First-principles data

* β-Al₁.₂₅In₀.₅Ga₀.₂₅O₃/β-Ga₁.₇₅Al₀.₂₅O₃ grown on β-Ga₂O₃(2̄01): a dielectric-dependent hybrid + SOC (remark: this method failed a lab check: barrier for holes) valence band offset ΔEv (positive if lower in β-Ga1.75Al0.25O3) 0.120 eV
* monoclinic Ta₅Nb₅Ru₂ [P2/m, No. 10], periodic 1/1 multilayer: r²SCAN ΔHf -0.21 eV atom⁻¹
* tetragonal BiMn(AsO₄)₂ [I4̄m2, No. 119]: r2SCAN+U elastic constant C11 165 GPa, elastic constant C12 67.4 GPa, elastic constant C13 90.9 GPa, elastic constant C33 286 GPa, elastic constant C44 51.8 GPa, elastic constant C66 19.0 GPa
* orthorhombic Ca₂RhPtSn₄ [Amm2, No. 38]: r²SCAN Drude plasma frequency 4.32 eV, root-mean-square Fermi velocity 6.70 ×10⁵ m/s, product of electrical resistivity ρ and carrier mean free path λ 18.6 ×10⁻¹⁶ Ω m², lowest Drude plasma frequency 3.93 eV, Drude plasma energy (maximum over directions) 4.65 eV, ρ × λ (best axis) 15.3 ×10⁻¹⁶ Ω m²
* monoclinic Sr₇NiGa₁₆Te₁₆Se₁₆ [P2, No. 3]: HSEsol D_calc 5.23 g/cm^3, energy above the lowest-energy combination of other phases 47 meV/atom
* monoclinic FeSbTe [P2₁/c, No. 14], 121Sb Mössbauer spectroscopy: r²SCAN Sb Mössbauer shift δ (w.r.t. InSb) -0.62 mm/s, quadrupole coupling eQV_zz at the Sb site -12.61 mm/s, Vzz at the Sb nucleus 28.8 ×10²¹ V/m², electric field gradient asymmetry η at the antimony nucleus 0.59
* TaNbNi [Ima2]: SevenNet-0 (machine-learned potential) G_VRH 35.40 GPa, modulus of elasticity (Hill average) 100.6 GPa, Hill-averaged Poisson ratio 0.420, longitudinal sound speed in the polycrystalline material 4.706 km s⁻¹, vt (polycrystal) 1.746 km s⁻¹, θD from elastic constants 234.9 K
* orthorhombic Sr₂GeSe₂S₂ [Ama2, No. 40], holes in the valence band: HSE06 + SOC highest power factor normalised by the relaxation time at 300 K 10 ×10¹⁰ W/(m K² s), highest power factor normalised by the relaxation time at 600 K 17 ×10¹⁰ W/(m K² s), highest power factor normalised by the relaxation time at 900 K 19 ×10¹⁰ W/(m K² s)
* triclinic Fe₁₁O₁₂ [P1̄, No. 2]: r2SCAN+U and HSE06 highest polar longitudinal optical phonon frequency 607 cm^-1
* polar orthorhombic ZrO₂: r²SCAN hole Fröhlich parameter αh 3.24, binding energy E_pol of a hole polaron 266 meV, polaron-renormalized hole effective mass 4.8 mₑ, mean polar LO phonon energy 79 meV
* rhombohedral CaSn₂Bi₂ [R3̄m, No. 166]: r2SCAN+rVV10 mean Bader charge on calcium atoms 1.38 e, mean Bader charge on tin atoms 0.27 e, mean Bader charge on bismuth atoms -0.96 e
* film of MgO (100) (Fm3̄m) on CaTe (100) (Fm3̄m): r2SCAN+rVV10 ideal work of separation 0.407 J m-2, shortest interatomic distance across the interface 2.43 angstrom, interface dipole potential -0.808 eV
* monoclinic Nd₂BC [C2/m, No. 12]: r2SCAN+rVV10 shear modulus 26.5 GPa, E 67.9 GPa, Poisson's coefficient ν 0.28, D_calc 5.96 g/cm^3, inverse volume compressibility 47.5 GPa, Ranganathan–Ostoja-Starzewski anisotropy index 2.9
* Tl3Ca2PaS6 [C2/m]: r2SCAN+rVV10 Vzz at the Ca nucleus 0.88 ×10²¹ V/m², electric field gradient asymmetry η at the calcium nucleus 0.40, size of the Ca NMR quadrupolar coupling CQ 0.871 MHz, highest ν_NQR(Ca) 0.184 MHz, Vzz at the Pa nucleus 4.82 ×10²¹ V/m², electric field gradient asymmetry η at the protactinium nucleus 0.74
* tetragonal Al₂CTe [I4̄2d, No. 122]: r²SCAN Al 3p orbital occupancy per atom 1.6, C 2p orbital occupancy per atom 3.9, centre of gravity of the occupied C 2p states with respect to the top of the valence band -2.50 eV, Te 5s orbital occupancy per atom 1.6, centre of gravity of the occupied Te 5s states with respect to the top of the valence band -11.09 eV, Te 5p orbital occupancy per atom 4.4
* orthorhombic Rb₃RhO₃ [Cmcm, No. 63]: r²SCAN Rh–O nearest-neighbor distance 1.84 angstrom, Rb–O nearest-neighbor distance 2.80 angstrom
* orthorhombic NaH₂F₃ [Pnma, No. 62]: r2SCAN shifted to the HSE06 gap RI (long-wavelength limit) 1.29, high-frequency relative permittivity 1.66, n at 589 nm 1.29, Δn (long-wavelength limit) 0.049, Δn(589 nm) 0.050, Abbe's number 130
* tetragonal Zr₄C₃N [P4/mmm, No. 123]: PET-MAD-S 1.6 (machine-learned potential) elastic constant C44 140.8 GPa, Hill-averaged Poisson ratio 0.203, longitudinal sound speed in the polycrystalline material 7.959 km s⁻¹, vt (polycrystal) 4.856 km s⁻¹, θD from elastic constants 681.0 K
* Ba2ZnBiAs [Cmc21]: r2SCAN+rVV10 density of states at the Fermi level 0.010 per eV per atom
* orthorhombic CsZn₂HP₂O₈ [Cmce, No. 64], n-type conduction: r2SCAN + SOC thermopower at 300 K for a doping level of 1e+18 cm⁻³ -408 uV/K, thermopower at 300 K for a doping level of 1e+19 cm⁻³ -217 uV/K, thermopower at 300 K for a doping level of 1e+20 cm⁻³ -71 uV/K
* tetragonal CsCd₄P₃ [P4/mmm, No. 123], neutral phosphorus vacancy (V(P)) (4-fold site), supercell size: 32 atoms: LDA (remark: doubtful) M_tot per cell 0.000 Bohr magnetons, maximum site-projected spin moment 0.000 Bohr magnetons
* Mg2SnSiN4 [I-42m]: r2SCAN shifted to the HSE06 gap RI (long-wavelength limit) 2.15, high-frequency relative permittivity 4.64, n at 589 nm 2.23, Δn (long-wavelength limit) 0.098, Δn(589 nm) 0.114, Abbe's number 20
* monoclinic NaB₃O₅ [P2₁/c, No. 14]: HSE06 calculated band-gap energy 7.03 eV
* monoclinic Hf₃TiS₈ [C2/m, No. 12]: r²SCAN lowest Γ-point phonon frequency excluding acoustic modes (imaginary reported as negative) 47.86 cm^-1